First-principles data

amorphous Ge31Sb18Te34Se17; r²SCAN with HSE06's shift (remark: a learned potential made the glass; this method failed a lab check: Tauc gap, between like materials); computed Tauc gap: 0.403 eV
Mg0.25Mn0.75Se (F-43m), random alloy; r²SCAN+rVV10; theoretical density: 4.19 g/cm³
tetragonal Au2 Ca1 Ga2 (I4/mmm, #139); DFT-r2SCAN; density of states at the Fermi level: 0.42 per eV per atom
monoclinic Ce1 Cl2 I4 Rb2 (C2/m, #12); r²SCAN + spin-orbit coupling; spin splitting of the valence band: 0.00 meV; VB spin-splitting coefficient α: 0.00 eV Å; SOC-induced conduction-band spin splitting: 0.00 meV; linear spin-splitting coefficient of the conduction band: 0.00 eV Å
cubic Cu1 Ir1 Mg1 Sn1 (F$\bar{4}$3m, #216); DFT-r2SCAN; unscreened Drude ħω_p: 6.80 eV; solar absorptance at zero transmittance: 36 %; luminous transmittance of a 10 nm thick film: 39 %; ⟨ε$_2$^inter⟩ (800–2500 nm): 19
cubic lead diselenide (Pa$\bar{3}$, #205), interstitial H (H$_{\mathrm{i}}$); DFT-HSE06; acceptor ionization energy (0/-): 0.00 eV; E$_{CBM}$ - E(0/-): 0.92 eV
cubic Ca4 O19 Ru6 (I23, #197); DFT-r2SCAN; elastic shear modulus: 37 GPa; Young modulus: 100 GPa
Rb7TlCrMo7Sb8O48 (Cm); DFT-r2SCAN; net spin moment: 0.00 μB per atom
rhombohedral Mn1 S1 Se1 Zn1 (R3m, #160); r²SCAN shifted to the HSE06 gap; E$_{onset}$ (direct absorption, α = 1/μm): 3.07 eV; computed offset of the absorption onset above the band gap: 0.11 eV; E$_{onset}$ (direct absorption, α = 10/μm): 3.62 eV; direct absorption coefficient at 589 nm: 0.00 per μm; ideal solar cell efficiency for a 0.5 μm thick absorber with direct absorption only: 4.0 %
orthorhombic Cd2 Mg1 S1 Se2 (Cmc2$_1$, #36); DFT-r2SCAN; total (electronic + ionic) dielectric constant: 8.5
monoclinic MgSO$_4$·H$_2$O (C2/c, #15); DFT-r2SCAN; avg. Bader charge (Mg): 1.79 e; avg. Bader charge (H): 0.65 e; avg. Bader charge (S): 4.13 e; avg. Bader charge (O): -1.44 e
amorphous antimony-tellurium-sulfur (7 at.% Sb, 43 at.% Te and 50 at.% S); r²SCAN+rVV10 (remark: a learned potential made the glass; this method failed its lab check; its conductivities tend to be low); AF thermal conductivity at 600 K: 0.149 W/m·K
cubic ordered Mg$_{0.75}$Zn$_{0.25}$Te (P$\bar{4}$3m, #215), Te on the Zn site (Te$_{\mathrm{Zn}}$), Δμ at the growth limit of lowest defect ΔH$_f$; r²SCAN+rVV10 with HSE06 band edges; formation energy ΔE$_f$ with the Fermi level at the center of the bandgap: 1.60 eV
CuCrO$_2$ (1$\bar{1}$02) covered by ZnTe (100); r²SCAN+rVV10 with HSE06 band edges; ΔE$_v$ (ZnTe relative to CuCrO$_2$): 1.18 eV; ΔE$_c$ (ZnTe relative to CuCrO$_2$): -0.0480 eV
LiNdGeO4 (Pbcn); r²SCAN shifted to the HSE06 gap; long-wavelength limit of the optical refractive index n$_∞$: 1.86; ε$_∞$: 3.47; real refractive index (589 nm): 1.89; Δn(λ → ∞): 0.009; birefringence Δn at 589 nm: 0.009; Abbe's number: 51
monoclinic C1 Ga1 Hg2 (P2$_1$/c, #14); DFT-r2SCAN; root-mean-square Fermi speed ⟨v_F²⟩^(1/2): 6.91 10⁵ m/s; ħω_p,a: 0.57 eV; intraband plasma frequency for b-axis polarisation: 4.16 eV; ω$_p$,c: 4.99 eV